Simulation summary

TiTaB<sub>3</sub> [Cmcm] was studied in r²SCAN, where its modulus of rigidity (G) equals 245 GPa, its modulus of elasticity equals 568 GPa, its Poisson's ratio equals 0.16, its mass density equals 9.02 g cm⁻³, its modulus of hydrostatic compression equals 278 GPa and its universal anisotropy index A^U equals 0.09.
Within r²SCAN, CuGaSeS [I2<sub>1</sub>2<sub>1</sub>2<sub>1</sub>] is found to have a one-dimensional r.m.s. amplitude of vibration of copper atoms at 298 K of 0.122 angstrom, a one-dimensional r.m.s. amplitude of vibration of gallium atoms at 298 K of 0.094 angstrom, a one-dimensional r.m.s. amplitude of vibration of selenium atoms at 298 K of 0.091 angstrom and a one-dimensional r.m.s. amplitude of vibration of sulfur atoms at 298 K of 0.092 angstrom.